First-principles data

HfB2 (space group P-3m1), Ga substituting for Hf, 1 in 18 / HISS (remark: doubtful: the k-mesh, or the interpolation on it, may be too coarse) / DOS within ~0.4 eV of EF: 0.065 states/eV per atom
orthorhombic ZrLaGe (space group Fmmm, #69) / PBEsol / DOS within ~0.4 eV of EF: 1.205 states/eV per atom
cubic Mn3Ge (space group Pm-3m, #221), Au replacing Ge (Au_Ge), 1 of 8 replaced / HISS / DOS within ~0.4 eV of EF: 0.426 states/eV per atom / spin polarization around the Fermi energy: -26.80 % / net spin magnetic moment per cell: 83.51 Bohr magnetons / maximum site-projected spin moment: 3.674 Bohr magnetons
orthorhombic CuRuZrSc (space group Imm2, #44) / r²SCAN / DOS within ~0.4 eV of EF: 0.624 states/eV per atom / largest normal-mode wavenumber at the simulation cell's Brillouin-zone center: 258.4 cm-1
orthorhombic Ir7Nb5 (space group Pmm2, #25), Ta replacing Nb (Ta_Nb) (site 2 of 3), dopant: Ta, 20% / vdW-DF-C09 / DOS within ~0.4 eV of EF: 0.792 states/eV per atom
rhombohedral FeInZn3O6 (space group R3m, #160) / HSE06 (remark: not the ground state) / DOS within ~0.4 eV of EF: 0.000 states/eV per atom / maximum site-projected spin moment: 4.064 Bohr magnetons
orthorhombic AgRhMg3 (space group Cmcm, #63) / HSE06 / DOS within ~0.4 eV of EF: 0.324 states/eV per atom
monoclinic Ga2PtRh3 (space group P2/m, #10) / PBEsol / DOS within ~0.4 eV of EF: 0.695 states/eV per atom
ZrNb2WSe8 (space group Pmm2) / r2SCAN+rVV10 / DOS within ~0.4 eV of EF: 0.526 states/eV per atom
hexagonal NbZrN2 (space group P63mc, #186), neutral antisite Zr on the Nb sublattice (Zr_Nb), 32-atom simulation cell / WC / DOS within ~0.4 eV of EF: 0.368 states/eV per atom
Au9In3Bi2Sb (space group R3) / MN15-L / DOS within ~0.4 eV of EF: 0.324 states/eV per atom
Sc4BiSe3 (space group I4/mmm) / PBEsol / DOS within ~0.4 eV of EF: 0.561 states/eV per atom